{"compound": "K4RuH6", "space_group": "R-3c", "method": "r2SCAN meta-GGA", "mean atomic volume [Å3/atom]": 17.4}